{"compound": "Ag₂RuSc₃", "space_group": "P4/mmm, no. 123", "method": "vdW-DF2", "unit cell volume (6 atoms) [Å³]": 121.1}
{"compound": "Co₂La₂Ca", "space_group": "Cmmm, no. 65", "method": "DFT (r2SCAN)", "cell volume (10 atoms) [Å³]": 290.0, "volume per atom [Å³]": 29.00}
{"compound": "Ga2AlN2Sb", "space_group": "P3m1", "method": "vdW-DF-cx", "cell volume (Z = 1) [Å³]": 95.37, "volume per atom [Å³]": 15.89}
{"compound": "Co₂Fe", "space_group": "P3̄m1, no. 164", "method": "PET-OMat-S (machine-learned potential)", "conventional cell volume [Å³]": 33.49, "number of atoms in the cell": 3}
{"compound": "hcp Sn", "space_group": "P63/mmc", "method": "DFT (PBE)", "unit cell volume [Å³]": 55.08, "number of atoms in the cell": 2}
{"compound": "Sn₂Si₃Se₆", "space_group": "C2, no. 5", "method": "HSE03", "unit-cell volume (Z = 2) [Å³]": 531.0}
{"compound": "HfIrSn", "space_group": "P-62m", "method": "DFT (r2SCAN)", "unit cell volume [Å³]": 170.4, "number of atoms in the cell": 9}
{"compound": "Al₃Pd₂Y", "space_group": "P6/mmm, no. 191", "method": "TPSS", "cell volume V [Å³]": 104.7, "number of atoms in the cell": 6}